First-principles data

Q: What does PBEsol+DMFT give for NiZnAs in Pmn21?
A: The largest local d moment surviving at long times in the paramagnet is 0.062 μ_B, the largest equal-time local magnetic moment of any d shell is 0.973 μ_B and the m*/m_band is 1.182.

Q: What does PBEsol+DMFT give for TiVN2 (titanium vanadium nitride) in #166 (under uniaxial strain of +2.4% in the [11-20] direction, other dimensions fixed)?
A: The largest local d moment surviving at long times in the paramagnet is 0.973 μ_B, the largest equal-time local magnetic moment of any d shell is 2.009 μ_B and the m*/m_band is 2.197.

Task: estimate the PBEsol+DMFT result for ScBiRu2O6 (scandium bismuth ruthenium oxide) in #146.
Answer: largest local d moment surviving at long times in the paramagnet 0.612 μ_B and largest equal-time local magnetic moment of any d shell 1.396 μ_B

Task: estimate the PBEsol+DMFT result for Zr2Ti2Mn3Rh intermetallic in #123 (SL with (m, n) = (4, 4)) (remark: doubtful: the result may owe much to the strain of another method's geometry).
Answer: largest local d moment surviving at long times in the paramagnet 2.769 μ_B and largest equal-time local magnetic moment of any d shell 3.176 μ_B

Task: estimate the PBEsol+DMFT result for a (110) film of Co2AlSi (about 8 Å thick (on the ordered crystal's own axes), with Zn for the outermost Al).
Answer: largest local d moment surviving at long times in the paramagnet 0.346 μ_B, largest equal-time local magnetic moment of any d shell 1.375 μ_B and m*/m_band 1.529

Q: What does PBEsol+DMFT give for Pd9NiSn2 intermetallic in #123?
A: The largest local d moment surviving at long times in the paramagnet is 0.629 μ_B and the largest equal-time local magnetic moment of any d shell is 1.049 μ_B.

Task: estimate the PBEsol+DMFT result for Ir3Co4Ag intermetallic in #8.
Answer: largest local d moment surviving at long times in the paramagnet 0.958 μ_B, largest equal-time local magnetic moment of any d shell 1.670 μ_B and m*/m_band 2.167

Task: estimate the PBEsol+DMFT result for WNi12Zn3 intermetallic in #123.
Answer: largest local d moment surviving at long times in the paramagnet 0.240 μ_B and largest equal-time local magnetic moment of any d shell 1.037 μ_B

Q: What does PBEsol+DMFT give for trirutile WCr2O6(100) surface (film thickness 4.6 Å) (remark: not the ground state)?
A: The largest local d moment surviving at long times in the paramagnet is 2.868 μ_B and the largest equal-time local magnetic moment of any d shell is 3.019 μ_B.

Q: What does PBEsol+DMFT give for ZrCo5Al2 intermetallic in #166 (in the VCo5Al2 lattice)?
A: The largest local d moment surviving at long times in the paramagnet is 1.532 μ_B, the largest equal-time local magnetic moment of any d shell is 1.832 μ_B and the m*/m_band is 3.748.

Task: estimate the PBEsol+DMFT result for MoS2 in Pa-3 (at 2 GPa).
Answer: largest local d moment surviving at long times in the paramagnet 1.555 μ_B and largest equal-time local magnetic moment of any d shell 2.250 μ_B

Task: estimate the PBEsol+DMFT result for TiAl3 in I4/mmm.
Answer: largest local d moment surviving at long times in the paramagnet 0.143 μ_B and largest equal-time local magnetic moment of any d shell 1.668 μ_B

Q: What does PBEsol+DMFT give for HfTi2Cr2N5 (hafnium titanium chromium nitride) in #160?
A: The largest local d moment surviving at long times in the paramagnet is 2.615 μ_B and the largest equal-time local magnetic moment of any d shell is 2.908 μ_B.

Task: estimate the PBEsol+DMFT result for the (001) facet of Ti3Cr2N5 (titanium chromium nitride) in #71 (film thickness 21.9 Å).
Answer: largest local d moment surviving at long times in the paramagnet 2.273 μ_B and largest equal-time local magnetic moment of any d shell 2.691 μ_B

Q: What does PBEsol+DMFT give for Pt5NiPd4 intermetallic in #123?
A: The largest local d moment surviving at long times in the paramagnet is 0.340 μ_B, the largest equal-time local magnetic moment of any d shell is 1.074 μ_B and the m*/m_band is 1.192.

Q: What does PBEsol+DMFT give for TaNi2B4 (tantalum nickel boride) in #71 (pressure: 4.5 GPa)?
A: The largest local d moment surviving at long times in the paramagnet is 0.059 μ_B, the largest equal-time local magnetic moment of any d shell is 1.056 μ_B and the m*/m_band is 1.173.

Q: What does PBEsol+DMFT give for TlNiAlF6 (thallium nickel aluminum fluoride) in #149 (+2.4% equibiaxial strain in (0001))?
A: The largest local d moment surviving at long times in the paramagnet is 1.939 μ_B and the largest equal-time local magnetic moment of any d shell is 1.954 μ_B.

Task: estimate the PBEsol+DMFT result for Pd3Ni intermetallic in #194.
Answer: largest local d moment surviving at long times in the paramagnet 0.789 μ_B and largest equal-time local magnetic moment of any d shell 1.053 μ_B

Task: estimate the PBEsol+DMFT result for Cr3S4 (chromium sulfide) in #148.
Answer: largest local d moment surviving at long times in the paramagnet 0.374 μ_B, largest equal-time local magnetic moment of any d shell 2.005 μ_B and m*/m_band 1.332

Task: estimate the PBEsol+DMFT result for CoNiRu6 intermetallic in #65 (in the CoNiCu6 lattice).
Answer: largest local d moment surviving at long times in the paramagnet 0.768 μ_B, largest equal-time local magnetic moment of any d shell 1.598 μ_B and m*/m_band 1.594

Task: estimate the PBEsol+DMFT result for ZnFe3S4 in P-43m (remark: not the ground state).
Answer: largest local d moment surviving at long times in the paramagnet 1.220 μ_B, largest equal-time local magnetic moment of any d shell 2.128 μ_B and m*/m_band 2.504

Q: What does PBEsol+DMFT give for a palladium-for-aluminum substitution (PdAl) in β-TiAl2O5 (with 12.5% palladium)?
A: The largest local d moment surviving at long times in the paramagnet is 0.753 μ_B and the largest equal-time local magnetic moment of any d shell is 1.181 μ_B.

Task: estimate the PBEsol+DMFT result for RbFeGaF6 (rubidium iron gallium fluoride) in #149 (shear strain of +3.6% between the [0001] and [1-100] directions).
Answer: largest local d moment surviving at long times in the paramagnet 3.925 μ_B and largest equal-time local magnetic moment of any d shell 3.934 μ_B

Q: What does PBEsol+DMFT give for ZrNbVN (zirconium niobium vanadium nitride) in #99?
A: The largest local d moment surviving at long times in the paramagnet is 0.489 μ_B, the largest equal-time local magnetic moment of any d shell is 1.934 μ_B and the m*/m_band is 1.286.

Q: What does PBEsol+DMFT give for Cr4NiGaS8 (chromium nickel gallium sulfide) in #216?
A: The largest local d moment surviving at long times in the paramagnet is 2.974 μ_B and the largest equal-time local magnetic moment of any d shell is 3.226 μ_B.

Task: estimate the PBEsol+DMFT result for Ti5TaCo4 intermetallic in #123.
Answer: largest local d moment surviving at long times in the paramagnet 0.500 μ_B, largest equal-time local magnetic moment of any d shell 1.627 μ_B and m*/m_band 1.576

Task: estimate the PBEsol+DMFT result for a vanadium-for-nickel substitution in L10 FeNi (with 12.5% vanadium).
Answer: largest local d moment surviving at long times in the paramagnet 1.951 μ_B and largest equal-time local magnetic moment of any d shell 2.437 μ_B

Q: What does PBEsol+DMFT give for BaIrRhB2 in F222?
A: The largest local d moment surviving at long times in the paramagnet is 0.000 μ_B, the largest equal-time local magnetic moment of any d shell is 1.207 μ_B and the m*/m_band is 1.018.

Task: estimate the PBEsol+DMFT result for MnCO3(001) surface in #13 (film thickness 11.6 Å) (remark: not the ground state).
Answer: largest local d moment surviving at long times in the paramagnet 4.882 μ_B and largest equal-time local magnetic moment of any d shell 4.894 μ_B

Q: What does PBEsol+DMFT give for TiIrGe in P-6m2?
A: The largest local d moment surviving at long times in the paramagnet is 0.206 μ_B, the largest equal-time local magnetic moment of any d shell is 1.617 μ_B and the m*/m_band is 1.165.

Q: What does PBEsol+DMFT give for FeSi (iron silicide) in #191 (in the FeGe lattice)?
A: The largest local d moment surviving at long times in the paramagnet is 1.153 μ_B, the largest equal-time local magnetic moment of any d shell is 2.000 μ_B and the m*/m_band is 2.828.

Q: What does PBEsol+DMFT give for VRuIrGa intermetallic in #216 (pressure: 1.5 GPa)?
A: The largest local d moment surviving at long times in the paramagnet is 0.827 μ_B, the largest equal-time local magnetic moment of any d shell is 1.938 μ_B and the m*/m_band is 1.713.